Calculated properties

With r²SCAN, we obtain for ZrNb2N4 in Pbcn, No. 60 (spin-paired calculation) an atomic volume of 12 Å^3/atom. Calculations on Ti6C5N in C2/m with SevenNet-0 (machine-learned potential) yield an atomic volume of 10 Å^3/atom. With r2SCAN+U, we obtain for MgTiMo(PO4)3 in R3c, No. 161 an atomic volume of 12 Å^3/atom. With r2SCAN+rVV10, we obtain for C22H16Cd3N30S6 in P-1, No. 2 an atomic volume of 13 Å^3/atom. Calculations on TlAlW2O8 in P-3m1, No. 164 with MACE-MPA-0 (machine-learned potential) yield an atomic volume of 18 Å^3/atom. With HSE06, we obtain for ordered Pd5Zn0.5Hg0.5 in C2/m, No. 12 an atomic volume of 15 Å^3/atom. Calculations on Rb3HI2 in P-3m1, No. 164 with r2SCAN+rVV10 yield an atomic volume of 41 Å^3/atom. With MS2, we obtain for VWTaRu in F-43m, No. 216 an atomic volume of 15 Å^3/atom.